Simulation summary

formula & symmetry & case & functional & result \\
\hline
1T-ZrSe2 & P-3m1 & Nb on Zr's site, in the growth that favours it most & r2SCAN+rVV10 with HSE06 band edges & formation energy in the +1 charge state with the Fermi level at the valence band maximum 0.15 eV; formation energy in the 0 charge state with the Fermi level at the valence band maximum 0.65 eV; formation energy in the -1 charge state with the Fermi level at the valence band maximum 1.42 eV \\
Ba$_6$BiSe$_4$ & Cmcm, no. 63 & - & r2SCAN+rVV10 & number of electrons per f.u. not assigned to any atom 0.18 \\
PbTiO3 & C2/m & - & r2SCAN+rVV10 & m$_h$* along b 1.5 mₑ; effective hole mass 11° away from the [10$\bar{1}$] direction 3.2 mₑ; effective hole mass 9° away from the [101] direction 13 mₑ \\
La7RhPt4 & Cm & - & DFT-r2SCAN & mean Bader charge on lanthanum atoms 1.35 e; mean Bader charge on rhodium atoms -1.77 e; mean Bader charge on platinum atoms -1.91 e \\
CH5NS2 & Pc & at 4 GPa & HSEsol & theoretical direct gap E$_g$,dir 2.194 eV \\
La$_2$CuAlS$_5$ & Cmc2$_1$, no. 36 & evaluated at temperature T = 600 K & DFT-r2SCAN & phonon thermal conductivity along the a axis 1.5 W/mK; lattice contribution to the b-axis thermal conductivity 0.68 W/mK; κ$_{ph}$ ∥ c 0.82 W/mK \\
ordered Sc$_2$Te$_{0.5}$Se$_{2.5}$ & Fdd2, no. 43 & - & r2SCAN+rVV10 & shear modulus μ 35 GPa; Young's modulus 85 GPa \\
Ti$_6$PdBi & Pm$\bar{3}$, no. 200 & - & DFT-r2SCAN & logarithmic derivative of the magnetic moment with respect to volume 12.2; bulk modulus −V(∂P/∂V) 115 GPa \\
PdP2O6 & Pmna & - & r2SCAN with spin–orbit coupling & VB spin splitting 0.00 meV; valence-band spin-splitting constant 0.00 eV Å; spin-orbit-induced spin splitting in the conduction band 0.00 meV; spin-splitting coefficient α$_{CB}$ 0.00 eV Å \\
CaMgZn$_2$Ga$_2$ & P$\bar{3}$m1, no. 164 & - & DFT-r2SCAN & volume per atom 19.2 A^3/atom \\
La2CoGa7 & P-4m2 & - & DFT-r2SCAN & DOS at the Fermi level 0.32 per eV per atom \\
MgHgZn$_3$Se$_5$ & Imm2, no. 44 & - & DFT-r2SCAN & hole conductivity effective mass (directional harmonic mean) 0.347 mₑ \\